Calculated properties

[r²SCAN] LiAgTcCl6 (P-31c): field gradient Vzz (Li) = 0.00 ×10²¹ V/m², field gradient Vzz (Ag) = -1.23 ×10²¹ V/m², field gradient's asymmetry (Ag) = 0.05, field gradient Vzz (Tc) = 0.089 ×10²¹ V/m², field gradient's asymmetry (Tc) = 0.74, quadrupole coupling size (Tc) = 0.279 MHz